| crystal | space group | system | theory | remark | single-grain lattice thermal conductivity κ_l (a axis, 100 nm grain) [W m⁻¹ K⁻¹] | b-axis κ_ph within one 100 nm crystallite [W m⁻¹ K⁻¹] | intragrain lattice thermal conductivity along c for a grain size of 100 nm [W m⁻¹ K⁻¹] |
|---|---|---|---|---|---|---|---|
| ZrCuSiAs-type LaMnAsO | P4/nmm | at 600 K | r2SCAN | - | 4.8 | 4.8 | 1.4 |
| LaCo3O6 | C2/m | 300 K | r2SCAN+U | - | 30 | 25 | 7.7 |
| Ca2BiVO6 | Cmc2_1 | 300 K | r2SCAN | - | 1.3 | 0.89 | 2.0 |
| Ga2SeS2 | Imm2 | 600 K | r2SCAN | - | 5.8 | 2.5 | 1.8 |
| La3Si2O8Cl | C2/c | at 600 K | r2SCAN | - | 0.97 | 0.91 | 1.2 |
| Mn2CrSe6 | C2/m | 300 K | r2SCAN+rVV10 | metallic, and in good metals electrons carry most of the heat; the lattice part leaves out scattering by electrons, so may be too high | 4.7 | 11 | 4.0 |
| V3MoS8 | Cm | 600 K | r2SCAN+rVV10 | metallic, and in good metals electrons carry most of the heat; the lattice part leaves out scattering by electrons, so may be too high | 0.59 | 18 | 15 |
| AgCu2AsS4 | I-42m | at 300 K | r2SCAN | - | 1.0 | 1.0 | 0.72 |